| formula | system | functional | transition level above valence band (+1/0) [eV] | transition level below conduction band (+1/0) [eV] | transition level above valence band (0/-1) [eV] | transition level below conduction band (0/-1) [eV] |
|---|---|---|---|---|---|---|
| Ruddlesden–Popper Ba₃O₇Sn₂ | N_O, site 8g at 0 0.5 0.1 | DFT-HSE06 | 1.08 | 2.46 | 2.20 | 1.34 |